DFT results

DFT (r2SCAN) gives dithallium triselenide (Cc) a unit cell volume of 595.6 Å³ and a number of atoms in the cell of 20.

DFT (r2SCAN) predicts that Ag4CuCl5 (R3m) has a unit cell volume (hexagonal axes) of 732.8 Å³ and a number of atoms in the cell of 30.

SevenNet-0 (machine-learned potential) gives Pb5Ge3Si2 (R3m) a unit cell volume (hexagonal axes) of 867.3 Å³ and a number of formula units Z of 3.

DFT (r2SCAN) predicts that KCu4As2 (R-3m) has a unit cell volume (hexagonal axes) of 373.4 Å³ and a number of formula units Z of 3.

EAM (force field) predicts that ZrTi2Ni9 (R-3m) has a unit cell volume (hexagonal axes, 36 atoms) of 447.3 Å³.

PET-MAD-S 1.6 (machine-learned potential) gives SnSi4C3Ge2 (P3m1) a unit cell volume (Z = 1) of 152.9 Å³.

DFT (r2SCAN) gives rubidium azide (R-3m) a unit cell volume (hexagonal axes) of 283.8 Å³ and a number of atoms in the cell of 12.

PBE0 predicts that B20 RuGe (P213) has a unit cell volume of 112.4 Å³, a number of atoms in the cell of 8 and a volume per atom of 14.05 Å³.

DFT (PBEsol) predicts that A15 Mo3Ga has a unit cell volume (Z = 2) of 118.5 Å³.

DFT (PBEsol) predicts that Mo2CuAl2Ga (I4/mmm) has a unit cell volume of 351.7 Å³ and a number of atoms in the cell of 24.

optB86b-vdW gives α-molybdenum diboride a unit cell volume of 26.32 Å³ and a number of formula units Z of 1.

r2SCAN+rVV10 predicts that Al(SCN)S (Pmn21) has a unit cell volume (10 atoms) of 191.0 Å³.